We ran r²SCAN+rVV10 on orthorhombic Sr2Pd2Bi (Immm) and found that its plasma frequency ω_p is 3.67 eV, its Fermi velocity v_F (rms) is 5.39 ×10⁵ m/s, its ρ_0 × λ is 22.7 ×10⁻¹⁶ Ω m², its lowest Drude plasma frequency is 0.65 eV, its ω_p,max is 5.35 eV and its product of resistivity and electron mean free path along the most favourable axis is 12.5 ×10⁻¹⁶ Ω m².
When free holes in β-niobium(V) oxynitride is calculated with HSE06 + spin-orbit coupling, the Seebeck coefficient (1e+18 cm⁻³ doping, 300 K) is 634 μV/K, the Seebeck coefficient (1e+19 cm⁻³ doping, 300 K) is 436 μV/K, the Seebeck coefficient (1e+20 cm⁻³ doping, 300 K) is 244 μV/K and the Seebeck coefficient (1e+21 cm⁻³ doping, 300 K) is 103 μV/K.
When CdZn5Se3S3 (R3) (1 + 1 superlattice) is calculated with PET-OMAD-S (machine-learned potential), the Hill shear modulus is 27.30 GPa, the polycrystalline Young's modulus (Hill) is 71.89 GPa, the second-order elastic constant C11 is 102.7 GPa, the second-order elastic constant C12 is 49.87 GPa, the second-order elastic constant C13 is 40.34 GPa and the second-order elastic constant C33 is 122.7 GPa.
We ran r²SCAN on MgPtGa (P-62m) and found that its DOS at E_F with SOC is 0.30 per eV per atom.
When a neutral H interstitial in TaNbN (P-3m1) (24-atom cell) is calculated with OFR2, the density of states N(E) averaged over approximately E_F ± 0.4 eV is 0.435 states/eV per atom.
When Cd at the Sn position (Cd_{Sn}) in rutile tin(IV) oxide (P4_2/mnm) (at the chemical potential limit most favorable to the defect) is calculated with r²SCAN with HSE06 band edges, the formation energy E_f of the defect with charge -2 for a Fermi level at the top of the valence band is 7.18 eV.
When monoclinic KRbLi2ZrTe4 (P2) is calculated with PET-OMAD-S (machine-learned potential), the elastic Debye temperature θ_D is 140.1 K.
We ran r²SCAN+rVV10 on RbAgCu2Cl4 (I222) and found that its per-atom electron population of the occupied Cl(3p) states is 5.6 and its centre of gravity of the occupied Cl 3p states with respect to the top of the valence band is -4.03 eV.
When monoclinic LaYCrN4 (P2_1/m) is calculated with r²SCAN, the K/μ is 3.12, the compressional wave velocity is 5.30 km s⁻¹, the shear-wave speed c_s is 2.51 km s⁻¹, the average speed of sound is 2.83 km s⁻¹, the Debye temperature θ_D is 346 K and the minimal lattice thermal conductivity (k_min) is 0.97 W/(m·K).
When Ag2Ga2TeSe3 (C2) (on the lattice of Ag2Al2TeSe3) is calculated with TASK, the calculated lowest direct band-gap energy E_dir is 1.434 eV.
When the (101) triclinic InGeTaS5 surface (P-1) (terminated by 3 S over InS2) is calculated with r²SCAN, the calculated surface band gap is 0.44 eV.
We ran r²SCAN on monoclinic ScWN3 (P2_1/m) and found that its K/μ is 2.30, its compressional wave velocity is 5.88 km s⁻¹, its shear-wave speed c_s is 3.09 km s⁻¹, its average speed of sound is 3.45 km s⁻¹, its Debye temperature θ_D is 428 K and its minimal lattice thermal conductivity (k_min) is 1.2 W/(m·K).